DFT results

We ran DFT (r2SCAN) on CuCaKF6 (R-3m) and found that its conventional cell volume (hexagonal axes, Z = 6) is 839.7 Å³.

We ran DFT (r2SCAN) on RuCo4NiGa2 (R-3m) and found that its unit cell volume (hexagonal axes) is 284.0 Å³, its number of atoms in the cell is 24 and its volume per atom is 11.83 Å³.

We ran r²SCAN+rVV10 on SnSc2F8 (Cmmm) and found that its unit cell volume (Z = 4) is 726.9 Å³.

We ran PET-OMat-S (machine-learned potential) on CuYSi (P4/nmm) and found that its unit cell volume is 110.4 Å³, its number of formula units Z is 2 and its volume per atom is 18.40 Å³.

When Bi3Ag3NiSc (Amm2) is calculated with r²SCAN+rVV10, the unit cell volume is 3602 Å³, the number of atoms in the cell is 160 and the volume per atom is 22.51 Å³.

When Ta5Au (Cmmm) is calculated with r²SCAN+SOC, the cell volume V is 212.3 Å³ and the number of formula units Z is 2.

We ran DFT-PBEsol on Cu3Li (I4/mmm) and found that its unit cell volume (Z = 2) is 91.25 Å³.

We ran r²SCAN+rVV10 on ThLiCsBr6 (P-31c) and found that its conventional cell volume is 717.7 Å³, its number of formula units Z is 2 and its volume per atom is 39.87 Å³.

When CrCuCl4 (P4/mmm) is calculated with DFT (r2SCAN), the unit-cell volume (Z = 1) is 196.4 Å³.

When K3BiAs6Se12 (P-3) is calculated with r²SCAN+rVV10, the cell volume (22 atoms) is 627.7 Å³.

When Bi2PCl2I (Pmn21) is calculated with PBE+D3(BJ), the cell volume V is 368.9 Å³ and the number of atoms in the cell is 12.

When Ga7P3As3Sb (R3m) is calculated with PET-MAD-S 1.6 (machine-learned potential), the cell volume (hexagonal axes) is 943.8 Å³, the number of formula units Z is 3 and the volume per atom is 22.47 Å³.

We ran DFT-PBEsol on AlNaCs2BrF5 (I4mm) and found that its volume of the unit cell (Z = 2) is 406.9 Å³.

We ran DFT (r2SCAN) on KGeP (P-43m) and found that its volume of the conventional unit cell is 319.9 Å³ and its number of atoms in the cell is 12.

We ran DFT (r2SCAN) on Cr3InMg2S8 (R-3m) and found that its volume of the unit cell (hexagonal axes, 42 atoms) is 829.5 Å³.

When ZnAu6Mn (Cmce) is calculated with DFT (r2SCAN), the unit cell volume (Z = 8) is 1075 Å³ and the volume per atom is 16.80 Å³.

When InZn2SbN4 (I-4) is calculated with r²SCAN+rVV10, the volume of the conventional unit cell is 214.1 Å³, the number of formula units Z is 2 and the volume per atom is 13.38 Å³.

When Cd4SeS3 (P-43m) is calculated with DFT-PBE, the unit-cell volume is 216.2 Å³ and the number of formula units Z is 1.

When Nb3B4 (Immm) is calculated with MACE-MPA-0 (machine-learned potential), the cell volume is 148.8 Å³ and the number of atoms in the cell is 14.

We ran DFT-PBE on Si2GeC (P-4m2) and found that its volume of the unit cell is 61.60 Å³, its number of atoms in the cell is 4 and its volume per atom is 15.40 Å³.

When Au2CsAs (Cmcm) is calculated with DFT-PBEsol, the cell volume (16 atoms) is 517.9 Å³.

When B4PAs2Sb (R3m) is calculated with DFT (r2SCAN), the conventional cell volume (hexagonal axes) is 342.0 Å³ and the number of atoms in the cell is 24.

We ran MACE-MPA-0 (machine-learned potential) on GaAgPd4 (Cmmm) and found that its volume of the unit cell (12 atoms) is 186.8 Å³ and its volume per atom is 15.57 Å³.

We ran GFN1-xTB (tight binding) on GaInN2 (Pmc21) and found that its volume of the conventional unit cell is 119.0 Å³, its number of atoms in the cell is 8 and its volume per atom is 14.88 Å³.